DFT results

crystal; symmetry; system; method; remark; result
Ge2SiC; P-4m2; -; DFT-HSE06; -; mean density of states in a window of roughly ±0.2 eV centred on E_F 0.013 states/eV per atom
TiNbSi2; C2/m; -; MS-B86bl; -; "mean density of states in a window of roughly ±0.2 eV centred on E_F 0.521 states/eV per atom; ⟨v_F⟩ 4.960 10⁵ m/s"
Ga2Al2AsSb3; P3m1; +2% equibiaxial strain in (11-20); DFT-r2SCAN; -; "mean density of states in a window of roughly ±0.2 eV centred on E_F 0.022 states/eV per atom; E(ε) − E(0) 8.342 meV/atom; average in-plane normal stress (+ tensile, − compressive) 2.366 GPa"
Sc3AuIn2 (110); P4/mmm; film thickness 9.4 Å; DFT-PBEsol; doubtful; mean density of states in a window of roughly ±0.2 eV centred on E_F 0.959 states/eV per atom
rock-salt ScSe; Fm-3m; -3% equibiaxial strain in (111); GW (G₀W₀@PBEsol); -; "mean density of states in a window of roughly ±0.2 eV centred on E_F 0.531 states/eV per atom; ⟨v_F⟩ 7.067 10⁵ m/s"
CaPt2GaPb; P4/nmm; -; DFT-PBEsol; -; mean density of states in a window of roughly ±0.2 eV centred on E_F 0.477 states/eV per atom
Zr3HfZn4; P4/mmm; -; WC; -; mean density of states in a window of roughly ±0.2 eV centred on E_F 0.273 states/eV per atom
MgZnSn; F-43m; -; DFT-r2SCAN; -; "mean density of states in a window of roughly ±0.2 eV centred on E_F 0.195 states/eV per atom; ⟨v_F⟩ 9.020 10⁵ m/s; free-carrier plasma energy averaged over all directions 4.411 eV; orientation-averaged ρλ product 24.15 10⁻¹⁶ Ω m²"
HfTi2Ru; P4/mmm; -; DFT-HSE06; -; "mean density of states in a window of roughly ±0.2 eV centred on E_F 0.821 states/eV per atom; ⟨v_F⟩ 3.550 10⁵ m/s"
Cu2SiSe3; Imm2; at 0.5 GPa; DFT-PBEsol; -; mean density of states in a window of roughly ±0.2 eV centred on E_F 0.105 states/eV per atom
RuCoNiAl3; P4mm; (001) in-plane biaxial strain of +2%, no out-of-plane cell relaxation; DFT-HSE06; -; "mean density of states in a window of roughly ±0.2 eV centred on E_F 0.199 states/eV per atom; E(ε) − E(0) 13.39 meV/atom; average in-plane normal stress (+ tensile, − compressive) 8.520 GPa"
Tl2WF6; P-3m1; -; DFT (LDA); -; mean density of states in a window of roughly ±0.2 eV centred on E_F 1.588 states/eV per atom